Calculated properties

r2SCAN run on Pd5Zn2Al in Pbam finished: volume of the unit cell (Z = 2) = 227.8 Å³
r2SCAN run on Mg4SSe2Te in P-4m2 finished: volume of the unit cell = 215.2 Å³, number of formula units Z = 1, volume per atom = 26.90 Å³
PBEsol run on MgLa3Y2 in P4/mmm finished: conventional cell volume = 191.3 Å³, number of formula units Z = 1
PBEsol run on InB3As2Sb2 in R3m finished: unit-cell volume (hexagonal axes, Z = 3) = 454.4 Å³, volume per atom = 18.93 Å³
r2SCAN run on CoPt2 in I4/mmm finished: volume of the unit cell = 84.11 Å³, number of formula units Z = 2
PBE run on LiCoPdF6 in P-31c finished: conventional cell volume (18 atoms) = 207.2 Å³, volume per atom = 11.51 Å³
PBEsol run on Zr10ZnCdPb6 in P-31m finished: volume of the conventional unit cell = 389.1 Å³, number of formula units Z = 1
r2SCANh run on double perovskite lanthanum magnesium titanate finished: unit cell volume = 242.6 Å³, number of formula units Z = 2
HSE06 run on CuAlAsI in R3m finished: unit cell volume (hexagonal axes, 12 atoms) = 303.8 Å³, volume per atom = 25.32 Å³
LDA run on ordered BaZr0.5Ti0.5O3 in Fm-3m finished: unit-cell volume (40 atoms) = 527.5 Å³
r2SCAN+D3(BJ) run on K2CdF2Br2 in P4/mmm finished: volume of the unit cell (7 atoms) = 187.9 Å³
SCAN+rVV10 run on OsInOCl4 in C2/m finished: conventional cell volume (Z = 2) = 290.4 Å³